{"compound": "Ge4 Mn1 S5", "space_group": "I4", "system": "↑↓↑↓ spin stacking of (101) planes", "method": "SCAN+rVV10", "remark": "doubtful: it includes the strain energy of another functional's geometry", "E − EFM (FM-initialized reference) [meV per Mn atom]": -8.25}